Simulation summary

Calculations on Sr3LaSe4 (Cmmm, #65) with r²SCAN+rVV10 yield an elastic constant (C11) of 93.7 GPa, an elastic constant (C12) of 15.2 GPa, an elastic constant (C13) of 51.3 GPa, an elastic constant (C22) of 129 GPa, an elastic constant (C23) of 15.1 GPa and an elastic constant (C33) of 94.5 GPa.
With r²SCAN+rVV10, we obtain for C2H6N2S (P-1, #2) an elastic constant (C44) of 11.2 GPa, an elastic constant (C55) of 7.1 GPa, an elastic constant (C66) of 5.8 GPa, an elastic constant (C14) of 3.8 GPa, an elastic constant (C15) of -0.8 GPa and an elastic constant (C16) of 0.7 GPa.
Calculations on Y6As5 (C2/m, #12) with r²SCAN+rVV10 yield an elastic constant (C46) of 16.0 GPa.
Calculations on MnAl5 (Pmma, #51) with r2SCAN yield an elastic constant (C44) of 44.3 GPa, an elastic constant (C55) of 54.5 GPa and an elastic constant (C66) of 58.1 GPa.
Calculations on TlZnPO4 (P21) with r2SCAN yield an elastic constant (C44) of 24.0 GPa, an elastic constant (C55) of 20.3 GPa, an elastic constant (C66) of 16.4 GPa, an elastic constant (C15) of -3.1 GPa, an elastic constant (C25) of 4.8 GPa and an elastic constant (C35) of -4.0 GPa.
Calculations on PdPt2Ga2 (R-3m, #166) with r2SCAN yield an elastic constant (C11) of 300 GPa, an elastic constant (C12) of 174 GPa, an elastic constant (C13) of 127 GPa, an elastic constant (C33) of 211 GPa, an elastic constant (C44) of 57.9 GPa and an elastic constant (C14) of -34.0 GPa.
Calculations on Nd2CoMnO6 (P2_1/c, #14) with r²SCAN+U yield an elastic constant (C46) of -0.6 GPa.
With r²SCAN+U, we obtain for PbFe2(P2O7)2 (P-1, #2) an elastic constant (C45) of 13.1 GPa, an elastic constant (C46) of 4.9 GPa and an elastic constant (C56) of 8.1 GPa.
With r²SCAN+rVV10, we obtain for Ba4NS (C2/m) (remark: elastically unstable) an elastic constant (C11) of 34.6 GPa, an elastic constant (C12) of 6.3 GPa, an elastic constant (C13) of 9.7 GPa, an elastic constant (C22) of 39.8 GPa, an elastic constant (C23) of 13.9 GPa and an elastic constant (C33) of 40.0 GPa.
Calculations on CrPd8 (I4/mmm, #139) with r2SCAN yield an elastic constant (C11) of 254 GPa, an elastic constant (C12) of 124 GPa, an elastic constant (C13) of 159 GPa, an elastic constant (C33) of 213 GPa, an elastic constant (C44) of 68.3 GPa and an elastic constant (C66) of 24.3 GPa.
With r2SCAN, we obtain for Cu2ZnGeTe2S2 (C2, #5) an elastic constant (C44) of 40.8 GPa, an elastic constant (C55) of 28.4 GPa, an elastic constant (C66) of 44.4 GPa, an elastic constant (C15) of -11.2 GPa, an elastic constant (C25) of 2.2 GPa and an elastic constant (C35) of 10.9 GPa.
Calculations on As2TeSe2 (R3m) with r²SCAN+rVV10 and r²SCAN yield an elastic constant (C11) of 104 GPa, an elastic constant (C12) of 34.9 GPa, an elastic constant (C13) of 20.0 GPa, an elastic constant (C33) of 39.1 GPa, an elastic constant (C44) of 17.7 GPa and an elastic constant (C14) of -9.7 GPa.
Calculations on NiMnTeO6 (P4_2nm, #102) with r²SCAN+U and HSE06 yield an elastic constant (C11) of 269 GPa, an elastic constant (C12) of 182 GPa, an elastic constant (C13) of 139 GPa, an elastic constant (C33) of 425 GPa, an elastic constant (C44) of 115 GPa and an elastic constant (C66) of 198 GPa.
Calculations on half-Heusler NbRuSb (F-43m, #216) with r2SCAN yield an elastic constant (C11) of 282 GPa, an elastic constant (C12) of 132 GPa and an elastic constant (C44) of 72.0 GPa.
With r²SCAN+rVV10, we obtain for C10H12Cl2CuO6 (C2/c, #15) an elastic constant (C46) of 0.5 GPa.
Calculations on Ag2PS5 (Cm, #8) with r²SCAN+rVV10 yield an elastic constant (C46) of 5.1 GPa.
With r2SCAN, we obtain for SrNi5Si2 (Immm) an elastic constant (C44) of 41.3 GPa, an elastic constant (C55) of 87.4 GPa and an elastic constant (C66) of 71.6 GPa.
With r2SCAN, we obtain for Sc3Ga2Ge3 (I4cm, #108) an elastic constant (C11) of 157 GPa, an elastic constant (C12) of 54.9 GPa, an elastic constant (C13) of 44.7 GPa, an elastic constant (C33) of 166 GPa, an elastic constant (C44) of 35.1 GPa and an elastic constant (C66) of 30.3 GPa.
With r2SCAN, we obtain for K2PbO2 (potassium plumbite) (P-1, #2) an elastic constant (C24) of -1.7 GPa, an elastic constant (C25) of 0.2 GPa, an elastic constant (C26) of -1.0 GPa, an elastic constant (C34) of 3.0 GPa, an elastic constant (C35) of 0.9 GPa and an elastic constant (C36) of -0.5 GPa.
Calculations on Ca2RhSn2 (C2/m, #12) with r2SCAN yield an elastic constant (C46) of 2.9 GPa.
Calculations on Nd3UO6Cl3 (P6_3/m, #176) with r2SCAN yield an elastic constant (C11) of 141 GPa, an elastic constant (C12) of 63.5 GPa, an elastic constant (C13) of 52.5 GPa, an elastic constant (C33) of 209 GPa and an elastic constant (C44) of 43.9 GPa.
Calculations on TlSmP2Se6 (P21) with r²SCAN+rVV10 yield an elastic constant (C11) of 54.8 GPa, an elastic constant (C12) of 21.6 GPa, an elastic constant (C13) of 19.5 GPa, an elastic constant (C22) of 45.8 GPa, an elastic constant (C23) of 22.8 GPa and an elastic constant (C33) of 37.8 GPa.
Calculations on Mg6RhSb2 (P-62m, #189) with r2SCAN yield an elastic constant (C11) of 87.4 GPa, an elastic constant (C12) of 48.2 GPa, an elastic constant (C13) of 33.4 GPa, an elastic constant (C33) of 85.1 GPa and an elastic constant (C44) of 18.3 GPa.
Calculations on VWCoIr (Pmmm, #47) with r2SCAN yield an elastic constant (C44) of 170 GPa, an elastic constant (C55) of 191 GPa and an elastic constant (C66) of 168 GPa.